First-principles data

LDA (VWN) run on Cu₆ZnGe in P6̄m2 finished: density of states within about 0.2 eV of the Fermi level = 0.299 states/eV per atom
MS0 run on Sr₂IrRhZn₄ in Amm2, +3.38% shear strain between [001] and [100] finished: density of states within about 0.2 eV of the Fermi level = 0.493 states/eV per atom